Calculated properties

Formula; Space group; Functional; Remark; Result
LiNO3; R-3c; SevenNet-0 (machine-learned potential); -; "conventional cell volume (hexagonal axes) 302.0 Å³; number of atoms in the cell 30"
CdTiP2O8; C2/m; MACE-MPA-0 (machine-learned potential); -; "cell volume V (Z = 2) 311.3 Å³; volume per atom 12.97 Å³"
NaY2Hf4C2N5; R-3m; r2SCAN meta-GGA; -; unit cell volume (hexagonal axes, 42 atoms) 553.1 Å³
Sc2CrN3; I4/mmm; r2SCAN meta-GGA; not the ground state; "cell volume V 127.3 Å³; number of formula units Z 2"
ordered Mg0.5Cd0.25Zn0.25Te; P-4m2; PBEsol+D3; -; "conventional cell volume 249.4 Å³; number of atoms in the cell 8"
InGaAlP3; Cm; MACE-MPA-0 (machine-learned potential); -; cell volume V (24 atoms) 545.4 Å³
CsRb3P2F10; Pmm2; PET-MAD-S 1.6 (machine-learned potential); -; "volume of the unit cell 308.3 Å³; number of formula units Z 1"
ordered Hf0.5Zr0.5Si; Pmc21; PET-MAD-S 1.6 (machine-learned potential); -; cell volume (8 atoms) 138.5 Å³
GaVBr4; C2/m; r2SCAN+U+rVV10; -; unit-cell volume (Z = 8) 1367 Å³
Ca2IrO4; P-62m; r2SCAN meta-GGA; -; unit cell volume (21 atoms) 252.0 Å³
NbSi3C4; P3m1; MACE-MPA-0 (machine-learned potential); -; "unit cell volume 92.72 Å³; number of atoms in the cell 8"
Hf4CoAl; I422; rVV10; -; "unit cell volume (Z = 2) 230.5 Å³; volume per atom 19.21 Å³"
Mg2Rh5SnP2; P4/mbm; r2SCAN meta-GGA; -; unit-cell volume (Z = 2) 302.0 Å³
Ba5Ga5Sn; P-6m2; DFT-LDA; -; "cell volume V 313.7 Å³; number of formula units Z 1"
Pt2NiGe; Fmmm; SG4; -; "unit cell volume 436.2 Å³; number of atoms in the cell 32"
ZrVSi2; Pmmm; DFT (PBEsol); -; "volume of the conventional unit cell 60.27 Å³; number of atoms in the cell 4"